Computed values

| Formula | Space group | System | Functional | Remark | Result |
|---|---|---|---|---|---|
| MgGaAlSe4 | I-4, no. 82 | conduction electrons | HSE06 + spin-orbit coupling | - | Seebeck coefficient at 600 K and a carrier concentration of 1e+18 cm⁻³ -404 μV K⁻¹; Seebeck coefficient at 600 K and a carrier concentration of 1e+19 cm⁻³ -218 μV K⁻¹; Seebeck coefficient at 600 K and a carrier concentration of 1e+20 cm⁻³ -114 μV K⁻¹; Seebeck coefficient at 600 K and a carrier concentration of 1e+21 cm⁻³ -82 μV K⁻¹ |
| Ca3BiSb | Pmmn, no. 59 | conduction electrons | r²SCAN + spin-orbit coupling | The undoped crystal's own electrons and holes change the coefficient by 10 μV/K or more up to 10¹⁸ per cm³ at 600 K and up to 10¹⁹ at 900 K, and the second set's often at heavier doping and lower temperature too. Those values hang on the gap, and on giving electrons and holes the same relaxation time. r2SCAN usually makes a gap too narrow | Seebeck coefficient at 600 K and a carrier concentration of 1e+18 cm⁻³ -642 μV K⁻¹; Seebeck coefficient at 600 K and a carrier concentration of 1e+19 cm⁻³ -473 μV K⁻¹; Seebeck coefficient at 600 K and a carrier concentration of 1e+20 cm⁻³ -276 μV K⁻¹; Seebeck coefficient at 600 K and a carrier concentration of 1e+21 cm⁻³ -94 μV K⁻¹ |
| CaBi2O5 | Cmcm, no. 63 | conduction electrons | HSE06 + spin-orbit coupling | - | Seebeck coefficient at 600 K and a carrier concentration of 1e+21 cm⁻³ -1 μV K⁻¹ |
| SrMg2BiSb | P3m1, no. 156 | conduction electrons | HSE06 + spin-orbit coupling | - | Seebeck coefficient at 600 K and a carrier concentration of 1e+18 cm⁻³ -599 μV K⁻¹; Seebeck coefficient at 600 K and a carrier concentration of 1e+19 cm⁻³ -402 μV K⁻¹; Seebeck coefficient at 600 K and a carrier concentration of 1e+20 cm⁻³ -212 μV K⁻¹; Seebeck coefficient at 600 K and a carrier concentration of 1e+21 cm⁻³ -64 μV K⁻¹ |
| InF3 | Pm-3m, no. 221 | positive charge carriers (holes) | HSE06 + spin-orbit coupling | - | Seebeck coefficient at 600 K and a carrier concentration of 1e+18 cm⁻³ 761 μV K⁻¹; Seebeck coefficient at 600 K and a carrier concentration of 1e+19 cm⁻³ 563 μV K⁻¹; Seebeck coefficient at 600 K and a carrier concentration of 1e+20 cm⁻³ 365 μV K⁻¹ |
| MgAs2 | I4122, no. 98 | positive charge carriers (holes) | r²SCAN + spin-orbit coupling | - | Seebeck coefficient at 600 K and a carrier concentration of 1e+18 cm⁻³ 492 μV K⁻¹; Seebeck coefficient at 600 K and a carrier concentration of 1e+19 cm⁻³ 299 μV K⁻¹; Seebeck coefficient at 600 K and a carrier concentration of 1e+20 cm⁻³ 139 μV K⁻¹; Seebeck coefficient at 600 K and a carrier concentration of 1e+21 cm⁻³ 96 μV K⁻¹ |
| BiCu2AlSe4 | I-42m, no. 121 | conduction electrons | r²SCAN + spin-orbit coupling | The undoped crystal's own electrons and holes change the coefficient by 10 μV/K or more up to 10¹⁹ per cm³ at 300 K, up to 10²⁰ at 600 K and up to 10²⁰ at 900 K, and the second set's often at heavier doping and lower temperature too. Those values, of which some even have their sign reversed, hang on the gap, and on giving electrons and holes the same relaxation time. r2SCAN usually makes a gap too narrow. HSE06 gives these bands a gap of 0.38 eV | Seebeck coefficient at 600 K and a carrier concentration of 1e+18 cm⁻³ 60 μV K⁻¹; Seebeck coefficient at 600 K and a carrier concentration of 1e+19 cm⁻³ 29 μV K⁻¹; Seebeck coefficient at 600 K and a carrier concentration of 1e+20 cm⁻³ -131 μV K⁻¹; Seebeck coefficient at 600 K and a carrier concentration of 1e+21 cm⁻³ -61 μV K⁻¹ |
| CsBrF6 | R-3, no. 148 | positive charge carriers (holes) | HSE06 + spin-orbit coupling | The holes are so heavy that they may hop rather than move in bands, which the calculation assumes | Seebeck coefficient at 600 K and a carrier concentration of 1e+18 cm⁻³ 830 μV K⁻¹; Seebeck coefficient at 600 K and a carrier concentration of 1e+19 cm⁻³ 631 μV K⁻¹; Seebeck coefficient at 600 K and a carrier concentration of 1e+20 cm⁻³ 432 μV K⁻¹; Seebeck coefficient at 600 K and a carrier concentration of 1e+21 cm⁻³ 231 μV K⁻¹ |
| W2MoTe4Se2 | P3m1, no. 156 | positive charge carriers (holes) | r²SCAN + spin-orbit coupling | The undoped crystal's own electrons and holes change the coefficient by 10 μV/K or more up to 10¹⁸ per cm³ at 300 K, up to 10¹⁹ at 600 K and up to 10²⁰ at 900 K, and the second set's often at heavier doping and lower temperature too. Those values, of which some even have their sign reversed, hang on the gap, and on giving electrons and holes the same relaxation time. r2SCAN usually makes a gap too narrow. HSE06 gives these bands a gap of 0.38 eV | Seebeck coefficient at 600 K and a carrier concentration of 1e+18 cm⁻³ -67 μV K⁻¹; Seebeck coefficient at 600 K and a carrier concentration of 1e+19 cm⁻³ 100 μV K⁻¹; Seebeck coefficient at 600 K and a carrier concentration of 1e+20 cm⁻³ 106 μV K⁻¹; Seebeck coefficient at 600 K and a carrier concentration of 1e+21 cm⁻³ 72 μV K⁻¹ |
| SnB2O3F2 | P31m | electrons | r²SCAN + spin-orbit coupling | - | Seebeck coefficient at 600 K and a carrier concentration of 1e+18 cm⁻³ -712 μV K⁻¹; Seebeck coefficient at 600 K and a carrier concentration of 1e+19 cm⁻³ -514 μV K⁻¹; Seebeck coefficient at 600 K and a carrier concentration of 1e+20 cm⁻³ -318 μV K⁻¹; Seebeck coefficient at 600 K and a carrier concentration of 1e+21 cm⁻³ -140 μV K⁻¹ |
| orthorhombic Sc2Mo3O12 | - | positive charge carriers (holes) | r²SCAN + spin-orbit coupling | The holes are so heavy that they may hop rather than move in bands, which the calculation assumes | Seebeck coefficient at 600 K and a carrier concentration of 1e+18 cm⁻³ 799 μV K⁻¹; Seebeck coefficient at 600 K and a carrier concentration of 1e+19 cm⁻³ 600 μV K⁻¹; Seebeck coefficient at 600 K and a carrier concentration of 1e+20 cm⁻³ 403 μV K⁻¹; Seebeck coefficient at 600 K and a carrier concentration of 1e+21 cm⁻³ 209 μV K⁻¹ |
| AgZnGaTe3 | Cm, no. 8 | conduction electrons | HSE06 + spin-orbit coupling | - | Seebeck coefficient at 600 K and a carrier concentration of 1e+18 cm⁻³ -414 μV K⁻¹; Seebeck coefficient at 600 K and a carrier concentration of 1e+19 cm⁻³ -246 μV K⁻¹; Seebeck coefficient at 600 K and a carrier concentration of 1e+20 cm⁻³ -129 μV K⁻¹ |
| AgCd2AlO4 | I-42m, no. 121 | positive charge carriers (holes) | HSE06 + spin-orbit coupling | - | Seebeck coefficient at 600 K and a carrier concentration of 1e+18 cm⁻³ 793 μV K⁻¹; Seebeck coefficient at 600 K and a carrier concentration of 1e+19 cm⁻³ 595 μV K⁻¹; Seebeck coefficient at 600 K and a carrier concentration of 1e+20 cm⁻³ 397 μV K⁻¹; Seebeck coefficient at 600 K and a carrier concentration of 1e+21 cm⁻³ 200 μV K⁻¹ |
| BaSrAuN | Cmcm, no. 63 | positive charge carriers (holes) | r²SCAN + spin-orbit coupling | The undoped crystal's own electrons and holes change the coefficient by 10 μV/K or more up to 10¹⁹ per cm³ at 300 K, up to 10²⁰ at 600 K and up to 10²¹ at 900 K, and the second set's often at heavier doping and lower temperature too. Those values, of which some even have their sign reversed, hang on the gap, and on giving electrons and holes the same relaxation time. r2SCAN usually makes a gap too narrow | Seebeck coefficient at 600 K and a carrier concentration of 1e+18 cm⁻³ -51 μV K⁻¹; Seebeck coefficient at 600 K and a carrier concentration of 1e+19 cm⁻³ 10 μV K⁻¹; Seebeck coefficient at 600 K and a carrier concentration of 1e+20 cm⁻³ 205 μV K⁻¹; Seebeck coefficient at 600 K and a carrier concentration of 1e+21 cm⁻³ 99 μV K⁻¹ |
| Ag2AlBO4 | I-4, no. 82 | conduction electrons | r²SCAN + spin-orbit coupling | - | Seebeck coefficient at 600 K and a carrier concentration of 1e+18 cm⁻³ -467 μV K⁻¹; Seebeck coefficient at 600 K and a carrier concentration of 1e+19 cm⁻³ -272 μV K⁻¹; Seebeck coefficient at 600 K and a carrier concentration of 1e+20 cm⁻³ -106 μV K⁻¹ |
| BaZnSn | P63/mmc, no. 194 | positive charge carriers (holes) | r²SCAN + spin-orbit coupling | The undoped crystal's own electrons and holes change the coefficient by 10 μV/K or more up to 10²⁰ per cm³ at 300 K, up to 10²⁰ at 600 K and up to 10²¹ at 900 K, and the second set's often at heavier doping and lower temperature too. Those values, of which some even have their sign reversed, hang on the overlap, and on giving electrons and holes the same relaxation time. r2SCAN can close a real gap | Seebeck coefficient at 600 K and a carrier concentration of 1e+19 cm⁻³ -9 μV K⁻¹; Seebeck coefficient at 600 K and a carrier concentration of 1e+20 cm⁻³ -6 μV K⁻¹; Seebeck coefficient at 600 K and a carrier concentration of 1e+21 cm⁻³ 28 μV K⁻¹ |
| Zr2Pt2AlSb | I-42d, no. 122 | positive charge carriers (holes) | r²SCAN + spin-orbit coupling | The undoped crystal's own electrons and holes change the coefficient by 10 μV/K or more up to 10¹⁸ per cm³ at 900 K, and the second set's often at heavier doping and lower temperature too. Those values hang on the gap, and on giving electrons and holes the same relaxation time. HSE06 gives these bands a gap of 1.33 eV | Seebeck coefficient at 600 K and a carrier concentration of 1e+18 cm⁻³ 705 μV K⁻¹; Seebeck coefficient at 600 K and a carrier concentration of 1e+19 cm⁻³ 507 μV K⁻¹; Seebeck coefficient at 600 K and a carrier concentration of 1e+20 cm⁻³ 310 μV K⁻¹; Seebeck coefficient at 600 K and a carrier concentration of 1e+21 cm⁻³ 128 μV K⁻¹ |
| RuGa2 | Fddd, no. 70 | conduction electrons | r²SCAN + spin-orbit coupling | The undoped crystal's own electrons and holes change the coefficient by 10 μV/K or more up to 10¹⁸ per cm³ at 300 K, up to 10²⁰ at 600 K and up to 10²⁰ at 900 K, and the second set's often at heavier doping and lower temperature too. Those values, of which some even have their sign reversed, hang on the gap, and on giving electrons and holes the same relaxation time. HSE06 gives these bands a gap of 0.59 eV | Seebeck coefficient at 600 K and a carrier concentration of 1e+18 cm⁻³ 162 μV K⁻¹; Seebeck coefficient at 600 K and a carrier concentration of 1e+19 cm⁻³ -68 μV K⁻¹; Seebeck coefficient at 600 K and a carrier concentration of 1e+20 cm⁻³ -346 μV K⁻¹; Seebeck coefficient at 600 K and a carrier concentration of 1e+21 cm⁻³ -174 μV K⁻¹ |
| CeTi2O6 | C2/c | electrons | HSE06 + spin-orbit coupling | The electrons are so heavy that they may hop rather than move in bands, which the calculation assumes | Seebeck coefficient at 600 K and a carrier concentration of 1e+18 cm⁻³ -943 μV K⁻¹; Seebeck coefficient at 600 K and a carrier concentration of 1e+19 cm⁻³ -745 μV K⁻¹; Seebeck coefficient at 600 K and a carrier concentration of 1e+20 cm⁻³ -547 μV K⁻¹; Seebeck coefficient at 600 K and a carrier concentration of 1e+21 cm⁻³ -348 μV K⁻¹ |
| CdZnSe2 | Cm | electrons | HSE06 + spin-orbit coupling | - | Seebeck coefficient at 600 K and a carrier concentration of 1e+18 cm⁻³ -320 μV K⁻¹; Seebeck coefficient at 600 K and a carrier concentration of 1e+19 cm⁻³ -143 μV K⁻¹; Seebeck coefficient at 600 K and a carrier concentration of 1e+20 cm⁻³ -43 μV K⁻¹ |
| Cu2GaAlO4 | P-3m1, no. 164 | positive charge carriers (holes) | HSE06 + spin-orbit coupling | - | Seebeck coefficient at 600 K and a carrier concentration of 1e+18 cm⁻³ 874 μV K⁻¹; Seebeck coefficient at 600 K and a carrier concentration of 1e+19 cm⁻³ 675 μV K⁻¹; Seebeck coefficient at 600 K and a carrier concentration of 1e+20 cm⁻³ 477 μV K⁻¹; Seebeck coefficient at 600 K and a carrier concentration of 1e+21 cm⁻³ 275 μV K⁻¹ |
| SrP3 | C2/m | electrons | HSE06 + spin-orbit coupling | - | Seebeck coefficient at 600 K and a carrier concentration of 1e+18 cm⁻³ -551 μV K⁻¹; Seebeck coefficient at 600 K and a carrier concentration of 1e+19 cm⁻³ -356 μV K⁻¹; Seebeck coefficient at 600 K and a carrier concentration of 1e+20 cm⁻³ -181 μV K⁻¹; Seebeck coefficient at 600 K and a carrier concentration of 1e+21 cm⁻³ -51 μV K⁻¹ |
| C6H8BKN4 | Cmc21, no. 36 | positive charge carriers (holes) | r²SCAN + spin-orbit coupling | The holes are so heavy that they may hop rather than move in bands, which the calculation assumes | Seebeck coefficient at 600 K and a carrier concentration of 1e+18 cm⁻³ 858 μV K⁻¹; Seebeck coefficient at 600 K and a carrier concentration of 1e+19 cm⁻³ 660 μV K⁻¹; Seebeck coefficient at 600 K and a carrier concentration of 1e+20 cm⁻³ 462 μV K⁻¹; Seebeck coefficient at 600 K and a carrier concentration of 1e+21 cm⁻³ 263 μV K⁻¹ |
| SrAl2O4 | C2, no. 5 | positive charge carriers (holes) | r²SCAN + spin-orbit coupling | The holes are so heavy that they may hop rather than move in bands, which the calculation assumes | Seebeck coefficient at 600 K and a carrier concentration of 1e+18 cm⁻³ 851 μV K⁻¹; Seebeck coefficient at 600 K and a carrier concentration of 1e+19 cm⁻³ 652 μV K⁻¹; Seebeck coefficient at 600 K and a carrier concentration of 1e+20 cm⁻³ 454 μV K⁻¹; Seebeck coefficient at 600 K and a carrier concentration of 1e+21 cm⁻³ 255 μV K⁻¹ |